Simulation summary

Compound	Symmetry	Theory	Unit cell volume [Å³]	Number of formula units Z
Hf2Ni3Al5	Fm-3m	DFT-r2SCAN	1754	12